DFT results

| formula | space group | system | functional | calculated electronic band gap [eV] |
|---|---|---|---|---|
| PtSSe | Cm | atomically thin sheet, layer number N = 1 | optB88-vdW | 1.59 |